Crystal  Space group  Theory  Result
Pt₄Fe₃  I4/mmm  DFT-r2SCAN  unit cell volume 197.5 Å³; number of formula units Z 2
BiSi₂NbO₈  I4̄m2  MACE-MPA-0+D3(BJ) (machine-learned potential)  cell volume (24 atoms) 283.2 Å³
Cu₂Pt₅Y₃  P4/mbm  DFT-r2SCAN  unit cell volume 358.0 Å³; number of atoms in the cell 20; volume per atom 17.90 Å³
fluorite-type Ga₂Au  -  MS2  unit cell volume 224.5 Å³; number of atoms in the cell 12